First-principles data

LiLa₂NTe₂ (space group Ibam) by DFT-PBE → unit cell volume (Z = 4) 715.9 Å³, volume per atom 29.83 Å³
Sr7GeN6 (space group Pbcn) by DFT (r2SCAN) → unit cell volume 1049 Å³, number of formula units Z 4, volume per atom 18.74 Å³
Zn3Be2Te5 (space group C2) by hybrid DFT (HSE06) → unit cell volume (20 atoms) 522.4 Å³, volume per atom 26.12 Å³
lithium hafnium phosphide Li₂HfP₂ (space group P3̄m1) by r²SCAN+rVV10 → unit cell volume 83.10 Å³, number of formula units Z 1